Formula & Symmetry & Case & Functional & Result \\
\hline
SnMn2CsBr8 & P-3 & - & r²SCAN+U+rVV10 & on-site magnetic moment m_Mn 4.33 μB; on-site magnetic moment m_Sn -0.20 μB \\
WInBiO6 & P-31c & electron carriers & HSE06+SOC & S at carrier concentration 1e+18 cm⁻³ and T = 900 K -670 μV K⁻¹; S at carrier concentration 1e+19 cm⁻³ and T = 900 K -472 μV K⁻¹; S at carrier concentration 1e+20 cm⁻³ and T = 900 K -277 μV K⁻¹; S at carrier concentration 1e+21 cm⁻³ and T = 900 K -102 μV K⁻¹ \\